compound & symmetry & functional & remark & result \\
\hline
CuBiSrOSe$_{2}$ & P2$_{1}$/m & HSE06 & - & theoretical least direct gap 2.05 eV \\
Ti2HfC3 & I4/mmm & PBEsol & doubtful & Drude plasma energy (along c) 3.054 eV \\